Simulation summary

Li5PS (space group P63/mmc) was studied in r2SCAN+rVV10, where its unit cell volume equals 210.0 Å³ and its number of formula units Z equals 2.

Within r2SCAN+U, Na₂UF₆ (space group P2₁/c, monoclinic) is found to have a volume of the unit cell of 284.8 Å³ and a number of atoms in the cell of 18.

Within r2SCAN+rVV10, HgCdS₂ (space group P3m1, trigonal) is found to have a volume of the conventional unit cell of 101.3 Å³ and a number of atoms in the cell of 4.

Within PBE, In₂GaAlSe₆ (space group R3, rhombohedral) is found to have a unit cell volume (hexagonal axes, 30 atoms) of 722.2 Å³.